r²SCAN run on SrPt3ZnB [P6/mmm] finished: energy above hull (E_hull) = 0.0 meV/atom, cohesive energy = 5.23 eV/atom, density of states at the Fermi energy = 0.28 per eV per atom, unenhanced Sommerfeld coefficient γ = 4.02 mJ/(mol K²), density ρ = 12.67 g/cm^3, energy of formation including the spin-orbit interaction = -0.783 eV/atom
PBEsol+DMFT run on Zr2NiSbP [P63/mmc] finished: electronic specific heat coefficient = 7.325 mJ/(mol K²)
r²SCAN+U run on BiFe₂InO₆ [R3] finished: isochoric molar heat capacity at 50 K = 33 J/(mol K), isochoric molar heat capacity at 100 K = 86 J/(mol K), isochoric molar heat capacity at 200 K = 165 J/(mol K), isochoric molar heat capacity at 298 K = 202 J/(mol K), isochoric molar heat capacity at 600 K = 236 J/(mol K), isochoric molar heat capacity at 1000 K = 244 J/(mol K)
PBEsol+DMFT run on TaRh₂Al [P4/mmm] finished: electronic specific heat coefficient = 4.828 mJ/(mol K²)
r²SCAN run on Ca₃Ni₂Si₇ [Cmmm] finished: energy above hull (E_hull) = 138 meV/atom, cohesive energy = 4.40 eV/atom, density of states at the Fermi energy = 0.44 per eV per atom, unenhanced Sommerfeld coefficient γ = 12.5 mJ/(mol K²), density ρ = 3.55 g/cm^3
r²SCAN, quasi-harmonic to first order, at constant pressure, with the electrons' part, if any run on CdCN₂ [R3̄m] finished: heat capacity at constant pressure at 300 K (r2SCAN) = 70.0 J/(mol K)
PBEsol+DMFT run on HfVS₂Te₂ [P3̄m1], lattice fixed to that of HfSnS₂Te₂ finished: electronic specific heat coefficient = 102.66 mJ/(mol K²)
r²SCAN run on Nb2CoRh [P4/mmm] finished: energy above hull (E_hull) = 53 meV/atom, cohesive energy = 5.99 eV/atom, density of states at the Fermi energy = 0.81 per eV per atom, unenhanced Sommerfeld coefficient γ = 7.60 mJ/(mol K²), density ρ = 9.59 g/cm^3